DFT results

crystal; symmetry; case; functional; remark; result
KAlP; C2/m; -; r2SCAN; -; "mean Bader charge (K) 0.76 e; mean Bader charge (Al) 1.41 e; mean Bader charge (P) -2.17 e"
monoclinic Na₃PaSn₂S₆; C2/m, no. 12; -; HSE06; -; computed band gap 2.0 eV
Pb5ZrTi4O15; Cmm2; Al on Ti's site, site 4e at 0 0.1 0.45; r2SCAN with HSE06 band edges; -; "unpaired electrons (charge +1) 0.00; unpaired electrons (charge 0) 1; unpaired electrons (charge -1) 0.00"
trigonal ordered Mg₀.₅Cd₀.₅Te; P3m1, no. 156; F_Te defect, on the 1b lattice site, (x, y, z) = (1/3, 2/3, 0.12); HSE06; -; "transition level above valence band (+1/-1) 1.76 eV; transition level below conduction band (+1/-1) 0.47 eV"
MgAl4; I4/m; -; MACE-MPA-0 (machine-learned potential); -; bulk modulus 72 GPa
tetragonal ScGeS; P4/nmm, no. 129; -; rev-vdW-DF2; -; formation energy -1.3 eV/atom
La2NiLiSi4; Amm2; -; r2SCAN; -; formation energy -0.7 eV/atom
CsInBr4; Pnma; -; r2SCAN+rVV10; -; "electrons per atom (filled shells, Cs 5p) 6.0; band centre from the valence band top (filled shells, Cs 5p) -6.41 eV; electrons per atom (filled shells, In 5s) 0.9; band centre from the valence band top (filled shells, In 5s) -5.56 eV; electrons per atom (filled shells, In 5p) 1.5; electrons per atom (filled shells, Br 4p) 5.4"
tetragonal Lu₂Ga; I4/mmm, no. 139; -; HSE06; -; lowest optical phonon at the zone centre (negative if imaginary) 80.30 cm⁻¹
tetragonal Ta₄CoAl (101); P4/mcc, no. 124; 7.8 Å thin film; HSE06; -; density of states within about 0.2 eV of the Fermi level 0.651 states/eV per atom
monoclinic Mg₂C₃; C2/m, no. 12; P_C defect, 4i site at (0.2, 0, 0.24); r2SCAN with HSE06 band edges; further charges may be stable; "transition level above valence band (+1/-1) 1.29 eV; transition level below conduction band (+1/-1) 1.01 eV"
monoclinic BiAsO₃; P2₁/m, no. 11; -; r2SCAN+rVV10; -; volume 16 Å³/atom
tetragonal MgNi₄As₂; P4₂/mnm, no. 136; -; r2SCAN; -; bulk modulus 150 GPa
monoclinic Ag₂TiO₃; C2/c, no. 15; electrons in the conduction band; r2SCAN + SOC; -; "Seebeck coefficient at 600 K (doping 1e+18 per cm³) -629 μV/K; Seebeck coefficient at 600 K (doping 1e+19 per cm³) -431 μV/K; Seebeck coefficient at 600 K (doping 1e+20 per cm³) -239 μV/K; Seebeck coefficient at 600 K (doping 1e+21 per cm³) -72 μV/K"
trigonal Ti₃STe₅; P3m1, no. 156; -; r2SCAN+rVV10; -; volume 26 Å³/atom
P-4m2 Si3Ge(112) [diamond structure (110)] on Pnma La2TiO5(001); -; -; r2SCAN+rVV10 with HSE06 band edges; -; "valence offset (film less substrate) 3.28 eV; conduction offset (film less substrate) -0.992 eV"